compound  space group  system  theory  remark  result
MgAl2O4 spinel  Fd-3m  V on Mg's site  r²SCAN with HSE06 band edges  -  number of unpaired electrons in the +3 charge state 0.00; number of unpaired electrons in the +2 charge state 1; number of unpaired electrons in the +1 charge state 2; number of unpaired electrons in the 0 charge state 3
K$_{3}$VO$_{3}$S  P2$_{1}$/m, #11  S$_{i}$  r²SCAN with HSE06 band edges  -  number of unpaired electrons in the +2 charge state 0.00; number of unpaired electrons in the +1 charge state 1; number of unpaired electrons in the 0 charge state 0.00; number of unpaired electrons in the -1 charge state 1; number of unpaired electrons in the -2 charge state 0.00
YAl7N8  Cm  Y vacancy  r²SCAN with HSE06 band edges  -  number of unpaired electrons in the +3 charge state 0.00; number of unpaired electrons in the 0 charge state 3; number of unpaired electrons in the -1 charge state 2; number of unpaired electrons in the -2 charge state 1; number of unpaired electrons in the -3 charge state 0.00
Ag2MgSiSe3S  Cm  Ni on Mg's site  r²SCAN with HSE06 band edges  -  number of unpaired electrons in the 0 charge state 2; number of unpaired electrons in the -1 charge state 1
brannerite cadmium metavanadate  -  interstitial vanadium  r²SCAN with HSE06 band edges  further charges may be stable  number of unpaired electrons in the +5 charge state 0.00; number of unpaired electrons in the +4 charge state 1; number of unpaired electrons in the +1 charge state 4
K2NiF4-type dicalcium germanate  I4/mmm, #139  Va$_{Ge}$  r²SCAN with HSE06 band edges  -  number of unpaired electrons in the +2 charge state 0.00; number of unpaired electrons in the +1 charge state 1; number of unpaired electrons in the 0 charge state 0.00; number of unpaired electrons in the -1 charge state 1; number of unpaired electrons in the -2 charge state 0.00; number of unpaired electrons in the -3 charge state 1
silver zinc phosphate  P2$_{1}$, #4  O$_{i}$  r²SCAN with HSE06 band edges  -  number of unpaired electrons in the -1 charge state 1; number of unpaired electrons in the -2 charge state 0.00
monoclinic zirconium oxide  P2$_{1}$/c, #14  Si$_{Zr}$  r²SCAN with HSE06 band edges  further charges may be stable  number of unpaired electrons in the +4 charge state 0.00; number of unpaired electrons in the +3 charge state 1; number of unpaired electrons in the +2 charge state 0.00; number of unpaired electrons in the 0 charge state 0.00; number of unpaired electrons in the -1 charge state 1; number of unpaired electrons in the -2 charge state 0.00